DFT results

Calculations on Sn₃SiS₄Se₄ [P-3m1] with r2SCAN+D3(BJ) yield a unit cell volume of 279.7 Å³, a number of atoms in the cell of 12 and a volume per atom of 23.31 Å³. With DFT (PBEsol), we obtain for Ba₄Cu₃Zn [Pmm2] a unit cell volume (Z = 1) of 257.4 Å³ and a volume per atom of 32.17 Å³.